Crystal; Space group; Functional; Result
Pd3InSnSe2; R-3m; LDA; unit cell volume (hexagonal axes, Z = 3) 392.9 Å³
Mg2BeO3; Cmc21; r²SCAN; "unit cell volume 405.6 Å³; number of atoms in the cell 48"
SiSF8; P1; r²SCAN+rVV10; "unit cell volume (Z = 1) 134.8 Å³; volume per atom 13.48 Å³"
orthorhombic MnCoSi; Pnma; r²SCAN; "unit cell volume 144.0 Å³; number of formula units Z 4"
BaCdSb; Cmc21; r²SCAN; "unit cell volume 823.4 Å³; number of atoms in the cell 24"
Au3Sb2; C2/c; r²SCAN; "unit cell volume 480.0 Å³; number of atoms in the cell 20"
InAuH2O4; Pm; GGA-PBE; "unit cell volume 83.93 Å³; number of formula units Z 1; volume per atom 10.49 Å³"
magnesite (MgCO3); R-3c; vdW-DF2; unit cell volume (hexagonal axes, Z = 6) 294.0 Å³
Cd4SSe3; R3m; GGA-PBEsol; unit cell volume (hexagonal axes, 24 atoms) 656.5 Å³
RhSn; P63/mmc; r²SCAN; unit cell volume (Z = 2) 76.14 Å³
La4Ti3O12; R-3; GGA-PBEsol; unit cell volume (hexagonal axes, Z = 3) 687.2 Å³
Ca3Ag3AuP2; P-62m; r²SCAN; "unit cell volume 186.4 Å³; number of atoms in the cell 9"